Simulation summary

Within r2SCAN, Sc2TiAlN [P4/mmm] is found to have a K0 of 126 GPa.
Sc5In4Al [P4/mmm] was studied in r2SCAN, where its K0 equals 74 GPa.
CdZn4S4Te [R3m] was studied in PET-MAD-S 1.6 (machine-learned potential), where its K0 equals 64 GPa.
Within HSE06, NbRh2 [Cmmm] is found to have a K0 of 270 GPa.